| Crystal | Symmetry | System | Theory | Remark | Result |
|---|---|---|---|---|---|
| AgLa₂OP₂ | C2/m, monoclinic | p-type transport | r2SCAN+SOC | The undoped crystal's own electrons and holes change the coefficient by 10 μV/K or more up to 10¹⁹ per cm³ at 600 K and up to 10²⁰ at 900 K, and the second set's often at heavier doping and lower temperature too. Those values hang on the gap, and on giving electrons and holes the same relaxation time. r2SCAN usually makes a gap too narrow. HSE06 gives these bands a gap of 0.57 eV | absolute Seebeck coefficient S(T = 600 K) at doping level N = 1e+18 cm⁻³ 77 uV/K; absolute Seebeck coefficient S(T = 600 K) at doping level N = 1e+19 cm⁻³ 313 uV/K; absolute Seebeck coefficient S(T = 600 K) at doping level N = 1e+20 cm⁻³ 178 uV/K; absolute Seebeck coefficient S(T = 600 K) at doping level N = 1e+21 cm⁻³ 45 uV/K |
| CaCu₂Si₂ | I4/mmm, tetragonal | - | r2SCAN | without LO-TO splitting | maximum zone-center phonon frequency (no LO-TO splitting) 394 cm-1 |
| AlNi₂Sc₃ | Fd3̄m, cubic | - | r2SCAN | - | imaginary part of the interband dielectric function at 3 eV 14; imaginary part of the interband dielectric function at 5 eV 6.4 |
| Cd₇Sc | Cmcm, orthorhombic | - | r2SCAN | - | spectral position of the reflectivity minimum 520 nm; reflectivity at the dip wavelength 63 % |
| B₂Mg₂O₅ | P1, triclinic | - | r2SCAN | - | r2SCAN band gap before spin-orbit correction 5.38 eV |
| F₂OSe | Pca2₁, orthorhombic | - | rVV10 | - | lowest optical-branch frequency at the BZ center (negative for an imaginary mode) 37.03 cm-1 |
| Heusler CrRu₂Sn | - | - | r2SCAN | - | number of electrons in occupied 5p states per Sn atom 2.7; centroid of the occupied Sn 5p PDOS (E_F = 0) -4.41 eV |
| GeP | R3m, rhombohedral | - | r2SCAN+rVV10 | - | average phonon frequency ⟨ω⟩ 242 cm-1; Debye characteristic temperature from the first moment of the phonon spectrum 464 K; width of the widest forbidden frequency range between phonon bands 84 cm-1; zero-point vibrational energy (ZPVE) 45.0 meV/atom; constant-volume specific heat (Cv, 298 K) 0.421 kJ/(kg K) |
| Ba2ScInSe5 | Cmc21 | - | r2SCAN+rVV10 | - | spontaneous polarization 28.0 μC cm⁻²; ferroelectric switching barrier (upper bound) 141 meV/atom; upper bound on the polar well depth 141 meV/atom; upper limit of the intrinsic coercive field 69.3 MV/cm; nonpolar reference energy per atom above the polar state 141 meV/atom |
| B₂BiO₆Sc | R3̄, rhombohedral | p-type transport | HSE06+SOC | - | absolute Seebeck coefficient S(T = 300 K) at doping level N = 1e+18 cm⁻³ 727 uV/K; absolute Seebeck coefficient S(T = 300 K) at doping level N = 1e+19 cm⁻³ 528 uV/K; absolute Seebeck coefficient S(T = 300 K) at doping level N = 1e+20 cm⁻³ 332 uV/K; absolute Seebeck coefficient S(T = 300 K) at doping level N = 1e+21 cm⁻³ 147 uV/K |
| C₃Sc₂Ta | C2/m, monoclinic | - | r2SCAN | - | calculated bandgap 0.00 eV |
| AtBa₂HO | C2/m, monoclinic | 600 K | r2SCAN+rVV10 | - | grain-interior phonon thermal conductivity parallel to a at 100 nm grain size 0.49 W/mK; lattice thermal conductivity along the b axis within a single 100 nm grain 1.0 W/mK; κ_L along c in a single 100 nm grain 0.45 W/mK |
| melt-quenched amorphous Si₀.₄₇₃C₀.₂₃₁N₀.₂₉₇:H (9 at.% H, 2.811 g/cm3) | - | - | r2SCAN+rVV10 | a learned potential made the glass; this method failed its lab check; its conductivities tend to be low | Allen–Feldman κ at 100 K 0.513 W/mK; Allen–Feldman κ at 150 K 0.825 W/mK; Allen–Feldman κ at 200 K 1.06 W/mK; Allen–Feldman κ at 250 K 1.23 W/mK; Allen–Feldman κ at 400 K 1.51 W/mK; Allen–Feldman κ at 500 K 1.60 W/mK |
| Cl₆Rb₃Sm | P2₁/c, monoclinic | - | r2SCAN+rVV10 | 4f levels left out | formation energy relative to the convex hull 33 meV/atom; D_calc 3.05 g/cm^3 |
| Au₂PdZn₂ | R3̄m, rhombohedral | - | r2SCAN | - | NN Au–Zn separation 2.62 angstrom; NN Pd–Zn separation 2.66 angstrom |
| AlGeW | I4mm, tetragonal | - | r2SCAN | - | density of states at the Fermi energy 0.45 per eV per atom |
| C10H14O3 | P21 | - | r2SCAN+rVV10 | - | elastic tensor component C46 -2.0 GPa |
| CrGd₂MgO₆ | P1̄, triclinic | - | r2SCAN+U | - | net magnetic moment μ 0.00 μB/atom |
| matlockite-type ClNdO | - | - | r2SCAN | - | clamped-ion dielectric permittivity ε(∞) 4.07; lattice contribution to the static dielectric constant 9.56; RI 2.02; birefringence Δn 0.062; reflectance R (hν < E_g) 0.114; electronic dipole polarizability 6.74 Å³ per formula unit |
| Fm3̄m Au(111) on a R3̄c GaBO₃(101̄1) substrate | - | - | r2SCAN+rVV10 | this method failed a lab check: work of separation | work of interfacial separation 0.475 J m-2 |
| Co₄NbNi | F4̄3m, cubic | - | r2SCAN | - | Nb 4d projected DOS at the Fermi level (states/eV per Nb atom) 0.81; Co 3d projected DOS at the Fermi level (states/eV per Co atom) 1.16; Ni 3d projected DOS at the Fermi level (states/eV per Ni atom) 1.05 |
| Br₂ClNa₃ | Cmcm, orthorhombic | - | TASK | - | calculated bandgap 7.76 eV |
| AuCs₃Cu₂P₂ | C2/m, monoclinic | temperature: 300 | Boltzmann equation in PET-MAD, on a structure that the potential relaxed and DFT didn't | - | ratio of coherences' conductivity κ_C to total lattice thermal conductivity at room temperature (Boltzmann equation, machine-learned force field) 26.00 %; relative contribution of four-phonon processes to the scattering of heat-carrying modes at room temperature, from the Boltzmann transport equation with a machine-learned potential 31.0 %; MLIP-BTE mean free path Λ_50 at 50% thermal conductivity accumulation at room temperature 4.3 nm; BTE-calculated a-axis lattice thermal conductivity κ_L at room temperature using a machine learning potential (MLP) 0.53 W/mK; κ_L along b at room temperature (BTE, MLIP) 0.49 W/mK; c-axis lattice thermal conductivity at room temperature from the Boltzmann transport equation with a machine-learned potential 0.55 W/mK |
| Hf₆PtSn | Pm3̄, cubic | Fe on the Pt site, site fraction 1/4 | r2SCAN | - | spin polarization ratio near the Fermi energy -6.91 % |
| Al₃Ga₃P₂Sb₄ | P3m1, trigonal | - | LDA | doubtful: it includes the strain energy of another functional's geometry | formation enthalpy -0.18 eV/atom |
| FePd2 | I4/mmm | - | r2SCAN | - | shear modulus μ 41.6 GPa; elastic modulus (E) 115 GPa; Poisson's ratio 0.39; D_calc 10.4 g/cm^3; bulk modulus (K) 169 GPa; elastic anisotropy index Aᵁ 5.8 |
| LaSiTa | P4/nmm, tetragonal | - | r2SCAN | - | cohesive energy including spin-orbit coupling 5.91 eV/atom |
| BiF₆Fr | R3̄, rhombohedral | - | r2SCAN | - | calculated E_g (direct) 4.09 eV; calculated band gap with SOC 3.59 eV; calculated minimum vertical band gap in the presence of SOC 3.67 eV |
| SbSc₄Te₃ | Pmm2, orthorhombic | - | LDA | - | electronic density of states near the Fermi level (within about 0.2 eV) 0.666 states/eV per atom |
| Gd₅In₃O | I4/mcm, tetragonal | - | r2SCAN | - | one-dimensional r.m.s. amplitude of vibration of gadolinium atoms at 0 K 0.038 angstrom; one-dimensional r.m.s. amplitude of vibration of indium atoms at 0 K 0.041 angstrom; one-dimensional r.m.s. amplitude of vibration of oxygen atoms at 0 K 0.058 angstrom |
| F₇Li₄Ni₂O | Cm, monoclinic | - | r2SCAN+U shifted to the HSE06 gap | - | direct absorption onset at α = 1 μm⁻¹ 3.16 eV; calculated absorption onset relative to the band gap 0.20 eV; direct absorption onset at α = 10 μm⁻¹ 3.58 eV; linear absorption coefficient (direct transitions, 589 nm) 0.00 per μm; theoretical maximum power conversion efficiency of a 0.5 μm thick solar cell from direct absorption 3.4 % |
| palmierite-type O₈P₂Sr₃ | - | Y on the Sr site, 3a (0, 0, 0) | HSE06 | - | (−/+) defect level above the top of the valence band 6.16 eV; (−/+) defect level below the bottom of the conduction band 1.27 eV; (3−/−) defect level above the top of the valence band 6.58 eV; (3−/−) defect level below the bottom of the conduction band 0.86 eV |